Computed values

Ti<sub>4</sub>InC<sub>2</sub>Se in P-6m2, #187
functional: r²SCAN
energy above hull: 9 meV/atom
cohesive energy: 5.86 eV/atom
states at Fermi level: 0.26 per eV per atom
unenhanced Sommerfeld coefficient: 4.88 mJ/(mol K²)
density: 5.96 g/cm³

Ba<sub>2</sub>N<sub>2</sub>I in C2/c, #15
functional: r2SCAN+rVV10
isochoric heat capacity (50 K): 48.5 J/(mol K)
isochoric heat capacity (100 K): 76.0 J/(mol K)
isochoric heat capacity (200 K): 99.5 J/(mol K)
isochoric heat capacity (298 K): 108.5 J/(mol K)
isochoric heat capacity (600 K): 118.5 J/(mol K)
isochoric heat capacity (1000 K): 122.0 J/(mol K)